First-principles data

GGA-PBEsol gives Ba<sub>4</sub>O<sub>3</sub>S (Pm-3m) a volume of the conventional unit cell of 192.1 Å³, a number of formula units Z of 1 and a volume per atom of 24.01 Å³.

GGA-PBEsol predicts that PtTa4C4Sn (P3m1) has a volume of the conventional unit cell of 155.8 Å³ and a number of formula units Z of 1.

PET-OMat-S (machine-learned potential) gives CuMoNb<sub>2</sub> (P4/mmm) a volume of the conventional unit cell (4 atoms) of 64.64 Å³ and a volume per atom of 16.16 Å³.

r²SCAN gives LaSc<sub>3</sub> (Imm2) a volume of the conventional unit cell of 221.4 Å³ and a number of atoms in the cell of 8.

SCAN+rVV10 gives C<sub>2</sub>Ta<sub>2</sub>Zr (Immm) a volume of the conventional unit cell (Z = 2) of 137.8 Å³ and a volume per atom of 13.78 Å³.

r²SCAN predicts that BaN<sub>2</sub>Rh<sub>2</sub>Sr (P-4m2) has a volume of the conventional unit cell of 116.9 Å³ and a number of atoms in the cell of 6.

AM05 predicts that AlW (P4/nmm) has a volume of the conventional unit cell of 60.30 Å³ and a number of formula units Z of 2.

HSE06 gives FeLaSi<sub>3</sub> (I4mm) a volume of the conventional unit cell of 166.7 Å³, a number of formula units Z of 2 and a volume per atom of 16.67 Å³.

PET-OMAD-S (machine-learned potential) gives CuGa<sub>2</sub>Ta (P4/mmm) a volume of the conventional unit cell (4 atoms) of 57.80 Å³.

rMS-RPBEl gives Hf<sub>6</sub>N<sub>2</sub>O (P-31m) a volume of the conventional unit cell of 138.4 Å³ and a number of formula units Z of 1.

r²SCAN gives Mg4ZnO5 (R-3m) a volume of the conventional unit cell (hexagonal axes) of 280.2 Å³, a number of atoms in the cell of 30 and a volume per atom of 9.341 Å³.

r²SCAN gives As<sub>4</sub>Li<sub>4</sub>Sr<sub>3</sub> (Immm) a volume of the conventional unit cell of 476.1 Å³ and a number of atoms in the cell of 22.

r2SCAN+rVV10 gives Ag<sub>5</sub>Cu<sub>3</sub>Pt<sub>8</sub> (R-3m) a volume of the conventional unit cell (hexagonal axes) of 715.7 Å³, a number of formula units Z of 3 and a volume per atom of 14.91 Å³.

r²SCAN gives AgAs<sub>2</sub>In<sub>3</sub>Te<sub>2</sub> (P-4m2) a volume of the conventional unit cell (8 atoms) of 249.5 Å³.

r²SCAN predicts that Cs<sub>2</sub>HfHgO<sub>4</sub> (P4/mmm) has a volume of the conventional unit cell of 151.0 Å³ and a number of formula units Z of 1.

PET-OMat-S (machine-learned potential) gives HgPbSe<sub>2</sub> (P3m1) a volume of the conventional unit cell of 142.1 Å³ and a number of atoms in the cell of 4.

GGA-PBEsol gives BaNiS<sub>3</sub> (P6<sub>3</sub>/mmc) a volume of the conventional unit cell (Z = 2) of 204.7 Å³.

PET-OMAD-S (machine-learned potential) gives AsIn<sub>2</sub>S<sub>6</sub>Sb (Pmn2<sub>1</sub>) a volume of the conventional unit cell of 464.9 Å³, a number of formula units Z of 2 and a volume per atom of 23.24 Å³.

r²SCAN predicts that Ag<sub>3</sub>K<sub>3</sub>P<sub>2</sub> (R-3m) has a volume of the conventional unit cell (hexagonal axes, 24 atoms) of 633.5 Å³.

TM predicts that MgO<sub>3</sub>Zn<sub>2</sub> (I-4m2) has a volume of the conventional unit cell of 143.3 Å³ and a number of atoms in the cell of 12.

HSE03 gives MgLaIrGe2 (I-4m2) a volume of the conventional unit cell (10 atoms) of 195.7 Å³ and a volume per atom of 19.57 Å³.

r²SCAN predicts that Ba<sub>3</sub>Fe<sub>2</sub>O<sub>9</sub>Sr (P-3m1) has a volume of the conventional unit cell of 207.9 Å³ and a number of atoms in the cell of 15.

r²SCAN gives O<sub>5</sub>Ti<sub>4</sub> (I4/m) a volume of the conventional unit cell of 180.2 Å³, a number of formula units Z of 2 and a volume per atom of 10.01 Å³.

GGA-PBEsol gives HfZr2Nb2N5 (I4mm) a volume of the conventional unit cell of 223.6 Å³, a number of formula units Z of 2 and a volume per atom of 11.18 Å³.